First-principles data

At the HSE06 + SOC level, GeS (P4/nmm) shows an intrinsic electron or hole concentration at 600 K of 8.8e+14 per cm³ and an intrinsic electron or hole concentration at 900 K of 8.8e+16 per cm³.
According to a dielectric-dependent hybrid + SOC, SrZr0.5Hf0.5O3/SrSnO3 on SrSnO3(001) (remark: this method failed a lab check: barrier for electrons) has a conduction band offset ΔE$_c$ (positive if lower in SrZr$_{0.5}$Hf$_{0.5}$O$_3$) of -1.963 eV.
At the SCAN level, As substituting for Se (next to 3 Bi) in Ba2Bi2Se5 (P-3m1) (1 in 20) (remark: doubtful: it includes the strain energy of another functional's geometry) shows a substitutional energy of 1.58 eV.
According to r2SCAN+U, Li$_4$FeTeO$_6$ (C2) has a Te–O nearest-neighbor distance of 1.93 Å, a Fe–O nearest-neighbor distance of 2.09 Å and a Li–O nearest-neighbor distance of 2.09 Å.